Calculated properties

Sr4Se3S (space group Pm-3m, cubic)
functional: r2SCANh
calculated energy gap: 3.2 eV

CsY3Zn4Te2 (space group P-6m2, hexagonal)
functional: r2SCAN meta-GGA
rms electron velocity at the Fermi level: 3.58 10⁵ m/s
plasma frequency anisotropy ωp,mid/ωp,min: 4.7

Bi2HgSe2Cl4 (space group Pnnm, orthorhombic)
functional: r2SCAN meta-GGA
ε_inf: 6.17
frequency of the lowest Γ-point optical mode: 21 cm⁻¹
top of the phonon spectrum at Γ with the LO–TO correction applied: 259 cm⁻¹
mean polar phonon frequency: 32 cm⁻¹

ω-titanium, under biaxial strain of -1.5% in the (0001) plane
functional: PET-OMat-S (machine-learned potential)
lowest optical-branch frequency at the BZ center (negative for an imaginary mode): 74.63 cm⁻¹